First-principles data

trigonal niobium subcarbide in #164, (11-20)-oriented surface, 7.8 Å thin film
functional: DFT (LDA)
density of states within about 0.2 eV of the Fermi energy: 0.621 states/eV per atom

monoclinic ordered BeSnAs0.5P1.5 in #5, (001)-oriented surface, outermost layer half a plane of As, subsurface Sn
functional: DFT (r2SCAN)
change in distance of the outermost As atoms from the slab midplane on relaxation: -0.07 Å